Computed values

We ran r²SCAN on Mg2ZrAlB8 in P6/mmm, hexagonal and found that its formation energy is -0.38 eV/atom.
We ran r2SCAN shifted to the HSE06 gap on NaSm2CuS4 in Cmcm, orthorhombic (remark: 4f levels left out) and found that its computed onset above band gap is 0.41 eV, its onset of direct absorption at 10 per μm is 3.54 eV, its direct absorption at 589 nm is 0.26 per μm and its efficiency of an ideal solar cell 0.5 μm thick by direct absorption is 13.2 %.